Simulation summary

- Ag5Cd (F-43m): r2SCAN unit cell volume 457.2 Å³, number of formula units Z 4
- Al3As2CuTe2 (P-4m2): BEEF-vdW unit cell volume 208.6 Å³, number of atoms in the cell 8
- WMo4C5 (Amm2): PBEsol cell volume 203.7 Å³, number of formula units Z 2
- CdGaNO (P-3m1): r2SCAN volume of the conventional unit cell 107.6 Å³, number of formula units Z 2
- I6KNa2Sb (R3): r2SCAN+rVV10 volume of the unit cell (hexagonal axes) 1208 Å³, number of formula units Z 3
- double perovskite MgO6Sr2Te (I4/m): r2SCAN unit cell volume (20 atoms) 247.8 Å³
- BaEuRu2Ir2Ge4 (C222): r2SCAN unit-cell volume 392.2 Å³, number of atoms in the cell 20
- MoSi2-type PdZr2: r2SCAN unit cell volume (6 atoms) 120.1 Å³
- NaPdSe (P4/nmm): r2SCAN cell volume V (6 atoms) 120.8 Å³
- Al5As3InP3 (P3m1): HSE06 volume of the unit cell (12 atoms) 269.5 Å³, volume per atom 22.46 Å³
- AlK2LiP2 (Ibam): r2SCAN+rVV10 volume of the conventional unit cell 541.9 Å³, number of atoms in the cell 24, volume per atom 22.58 Å³
- IrO4Ru (Cmmm): vdW-DF2 unit cell volume 137.9 Å³, number of formula units Z 2
- Co2Mo (Fd-3m): SevenNet-0 (machine-learned potential) conventional cell volume (24 atoms) 293.8 Å³, volume per atom 12.24 Å³
- BeZnSnPbSb4 (I-4): HSE06 unit-cell volume 485.1 Å³, number of formula units Z 2
- LaNbS4 (P-1): r2SCAN+rVV10 unit cell volume 1298 Å³, number of formula units Z 10
- Ba2CrKTe5 (P2_1/m): r2SCAN+rVV10 unit cell volume (18 atoms) 604.1 Å³